Formula  Symmetry  Functional  Result
delafossite CrAgO2  No. 166  r²SCAN+U  n(Ag 4d) per atom summed over filled states 9.7; occupied Ag 4d band centre relative to the VBM -3.49 eV; n(Cr 3d) per atom summed over filled states 4.1; occupied Cr 3d band centre relative to the VBM -2.30 eV; n(O 2p) per atom summed over filled states 5.0; occupied O 2p band centre relative to the VBM -3.93 eV
PtNi3Tl2S6  No. 164  r2SCAN meta-GGA  n(Tl 6s) per atom summed over filled states 1.9; occupied Tl 6s band centre relative to the VBM -4.99 eV; n(Tl 6p) per atom summed over filled states 1.0; n(Ni 3d) per atom summed over filled states 8.7; occupied Ni 3d band centre relative to the VBM -1.68 eV; n(Pt 5d) per atom summed over filled states 8.2
Tl2RbCs3F9  No. 164  r2SCAN meta-GGA  n(Tl 6p) per atom summed over filled states 0.6; occupied Tl 6p band center relative to the Fermi level -5.70 eV; n(F 2p) per atom summed over filled states 5.7; occupied F 2p band center relative to the Fermi level -4.53 eV
AcH3S3O12  No. 173  r2SCAN meta-GGA  n(S 3p) per atom summed over filled states 1.3; occupied S 3p band centre relative to the VBM -6.21 eV; n(O 2p) per atom summed over filled states 4.8; occupied O 2p band centre relative to the VBM -2.94 eV
TiCu3Cs2F12  No. 14  r²SCAN+U  n(F 2p) per atom summed over filled states 5.7; occupied F 2p band centre relative to the VBM -2.81 eV
HgAg2SCl2  No. 36  r²SCAN+rVV10  n(Ag 4d) per atom summed over filled states 9.9; occupied Ag 4d band centre relative to the VBM -2.40 eV; n(Hg 5d) per atom summed over filled states 9.9; occupied Hg 5d band centre relative to the VBM -6.78 eV; n(S 3p) per atom summed over filled states 4.8; occupied S 3p band centre relative to the VBM -3.21 eV
YDy2Cs3S6  No. 12  r²SCAN+rVV10  n(Cs 5p) per atom summed over filled states 5.9; occupied Cs 5p band centre relative to the VBM -8.00 eV; n(Dy 5d) per atom summed over filled states 1.8; n(Y 4d) per atom summed over filled states 1.7; n(S 3p) per atom summed over filled states 4.9; occupied S 3p band centre relative to the VBM -1.38 eV
Mn4Zr4Si7  No. 139  r2SCAN meta-GGA  n(Zr 4d) per atom summed over filled states 3.2; occupied Zr 4d band center relative to the Fermi level -2.47 eV; n(Mn 3d) per atom summed over filled states 6.0; occupied Mn 3d band center relative to the Fermi level -2.25 eV; n(Si 3p) per atom summed over filled states 2.9; occupied Si 3p band center relative to the Fermi level -3.65 eV
Ag3GeF6  No. 58  r2SCAN meta-GGA  n(Ag 4d) per atom summed over filled states 9.9; occupied Ag 4d band center relative to the Fermi level -3.25 eV; n(Ge 4s) per atom summed over filled states 0.5; occupied Ge 4s band center relative to the Fermi level -10.61 eV; n(Ge 4p) per atom summed over filled states 0.7; occupied Ge 4p band center relative to the Fermi level -7.92 eV
TaNb2Mo2  Cmcm  r2SCAN meta-GGA  n(Ta 5d) per atom summed over filled states 3.9; occupied Ta 5d band center relative to the Fermi level -1.96 eV; n(Nb 4d) per atom summed over filled states 4.2; occupied Nb 4d band center relative to the Fermi level -1.93 eV; n(Mo 4d) per atom summed over filled states 5.3; occupied Mo 4d band center relative to the Fermi level -1.93 eV
Mg3Ru3Ge2Si  P-62m  r2SCAN meta-GGA  n(Ru 4d) per atom summed over filled states 7.7; occupied Ru 4d band center relative to the Fermi level -2.41 eV; n(Ge 4s) per atom summed over filled states 1.6; occupied Ge 4s band center relative to the Fermi level -9.34 eV; n(Ge 4p) per atom summed over filled states 3.4; occupied Ge 4p band center relative to the Fermi level -3.63 eV
AlCd2AgO4  No. 121  r2SCAN meta-GGA  n(Ag 4d) per atom summed over filled states 9.9; occupied Ag 4d band centre relative to the VBM -1.95 eV; n(Cd 4d) per atom summed over filled states 9.9; occupied Cd 4d band centre relative to the VBM -7.11 eV; n(Al 3p) per atom summed over filled states 0.8; occupied Al 3p band centre relative to the VBM -3.88 eV
Sr2Au2SbP  P-6m2  r²SCAN+rVV10  n(Au 5d) per atom summed over filled states 9.7; occupied Au 5d band center relative to the Fermi level -5.51 eV; n(Sb 5s) per atom summed over filled states 1.7; occupied Sb 5s band center relative to the Fermi level -10.24 eV; n(Sb 5p) per atom summed over filled states 4.4; occupied Sb 5p band center relative to the Fermi level -3.33 eV
C18H16Cl2N4Pd  P-1  r²SCAN+rVV10  n(N 2p) per atom summed over filled states 3.4; occupied N 2p band centre relative to the VBM -5.83 eV; n(H 1s) per atom summed over filled states 0.7; occupied H 1s band centre relative to the VBM -6.30 eV; n(Pd 4d) per atom summed over filled states 8.7; occupied Pd 4d band centre relative to the VBM -1.58 eV
CrCmPoO6  No. 163  r2SCAN meta-GGA  n(Cr 3d) per atom summed over filled states 4.0; occupied Cr 3d band centre relative to the VBM -2.47 eV; Cm 6d orbital occupancy per atom 1.0; centroid of the occupied Cm 6d PDOS (VBM set to zero) -4.03 eV; Cm 5f orbital occupancy per atom 7.1; centroid of the occupied Cm 5f PDOS (VBM set to zero) -1.62 eV
Pd3Y4Ge  No. 25  r2SCAN meta-GGA  n(Y 4d) per atom summed over filled states 1.9; occupied Y 4d band center relative to the Fermi level -2.25 eV; n(Pd 4d) per atom summed over filled states 9.3; occupied Pd 4d band center relative to the Fermi level -3.51 eV; n(Ge 4s) per atom summed over filled states 1.4; occupied Ge 4s band center relative to the Fermi level -8.60 eV
Zr7Mg5  No. 8  r2SCAN meta-GGA  n(Zr 4d) per atom summed over filled states 3.3; occupied Zr 4d band center relative to the Fermi level -1.33 eV
ZrTa2B4  Immm  r2SCAN meta-GGA  n(Zr 4d) per atom summed over filled states 3.0; occupied Zr 4d band center relative to the Fermi level -3.98 eV; n(Ta 5d) per atom summed over filled states 3.9; occupied Ta 5d band center relative to the Fermi level -3.40 eV; n(B 2p) per atom summed over filled states 2.5; occupied B 2p band center relative to the Fermi level -4.84 eV
Y6GeS5  No. 12  r2SCAN meta-GGA  n(Y 4d) per atom summed over filled states 2.1; n(Ge 4s) per atom summed over filled states 1.3; occupied Ge 4s band center relative to the Fermi level -8.91 eV; n(Ge 4p) per atom summed over filled states 3.2; occupied Ge 4p band center relative to the Fermi level -2.29 eV; n(S 3p) per atom summed over filled states 4.7
IrNi6V2  No. 12  r2SCAN meta-GGA  n(V 3d) per atom summed over filled states 3.9; occupied V 3d band center relative to the Fermi level -2.53 eV; n(Ni 3d) per atom summed over filled states 8.8; occupied Ni 3d band center relative to the Fermi level -2.08 eV; n(Ir 5d) per atom summed over filled states 8.0; occupied Ir 5d band center relative to the Fermi level -3.90 eV
SrPd4BiAs2  P4/mmm  r2SCAN meta-GGA  n(As 4s) per atom summed over filled states 1.7; occupied As 4s band center relative to the Fermi level -11.65 eV; n(As 4p) per atom summed over filled states 3.8; occupied As 4p band center relative to the Fermi level -3.86 eV
Au3Mg2Ca3  No. 193  r2SCAN meta-GGA  n(Au 5d) per atom summed over filled states 9.8; occupied Au 5d band center relative to the Fermi level -4.89 eV
Fe4SrGe6  No. 121  r2SCAN meta-GGA  n(Fe 3d) per atom summed over filled states 6.9; occupied Fe 3d band center relative to the Fermi level -2.30 eV; n(Ge 4s) per atom summed over filled states 1.5; occupied Ge 4s band center relative to the Fermi level -8.65 eV; n(Ge 4p) per atom summed over filled states 2.8; occupied Ge 4p band center relative to the Fermi level -3.34 eV
Y2MnGa10  I4/mmm  r2SCAN meta-GGA  n(Y 4d) per atom summed over filled states 2.0; occupied Y 4d band center relative to the Fermi level -2.89 eV; n(Mn 3d) per atom summed over filled states 5.8; occupied Mn 3d band center relative to the Fermi level -2.66 eV; n(Ga 4s) per atom summed over filled states 1.0; occupied Ga 4s band center relative to the Fermi level -7.05 eV
Au3Pd3Mg2  No. 47  r2SCAN meta-GGA  n(Pd 4d) per atom summed over filled states 9.5; occupied Pd 4d band center relative to the Fermi level -2.41 eV; n(Au 5d) per atom summed over filled states 9.8; occupied Au 5d band center relative to the Fermi level -4.50 eV
EuCoOSe  P63mc  r2SCAN meta-GGA  n(Eu 5d) per atom summed over filled states 1.2; occupied Eu 5d band center relative to the Fermi level -4.27 eV; n(Eu 4f) per atom summed over filled states 6.7; occupied Eu 4f band center relative to the Fermi level -0.34 eV; n(Co 3d) per atom summed over filled states 7.5; occupied Co 3d band center relative to the Fermi level -2.89 eV
Ba4AsS2Br  No. 10  r²SCAN+rVV10  n(S 3p) per atom summed over filled states 5.5; occupied S 3p band centre relative to the VBM -2.70 eV; n(Br 4p) per atom summed over filled states 5.8; occupied Br 4p band centre relative to the VBM -5.11 eV
AlZnSc  No. 74  r2SCAN meta-GGA  n(Sc 3d) per atom summed over filled states 2.0; occupied Sc 3d band center relative to the Fermi level -1.43 eV; n(Zn 3d) per atom summed over filled states 9.9; occupied Zn 3d band center relative to the Fermi level -7.57 eV; n(Al 3p) per atom summed over filled states 2.9; occupied Al 3p band center relative to the Fermi level -3.23 eV
Zn5Ba3  No. 12  r2SCAN meta-GGA  n(Ba 5p) per atom summed over filled states 6.0; occupied Ba 5p band center relative to the Fermi level -14.24 eV; n(Zn 3d) per atom summed over filled states 10; occupied Zn 3d band center relative to the Fermi level -7.29 eV
Zr2ON2  No. 1  r2SCAN meta-GGA  n(Zr 4d) per atom summed over filled states 1.9; occupied Zr 4d band centre relative to the VBM -3.25 eV; n(O 2p) per atom summed over filled states 5.0; occupied O 2p band centre relative to the VBM -3.97 eV; n(N 2p) per atom summed over filled states 4.2; occupied N 2p band centre relative to the VBM -2.17 eV
Al2Te5  No. 87  r²SCAN+rVV10  n(Al 3p) per atom summed over filled states 1.8; n(Te 5s) per atom summed over filled states 1.8; occupied Te 5s band centre relative to the VBM -10.60 eV; n(Te 5p) per atom summed over filled states 4.2; occupied Te 5p band centre relative to the VBM -2.25 eV
PtTl2I5  No. 69  r²SCAN+rVV10  n(Tl 6s) per atom summed over filled states 1.9; occupied Tl 6s band center relative to the Fermi level -5.16 eV; n(Tl 6p) per atom summed over filled states 1.0; n(Pt 5d) per atom summed over filled states 8.7; occupied Pt 5d band center relative to the Fermi level -3.64 eV; n(I 5p) per atom summed over filled states 5.1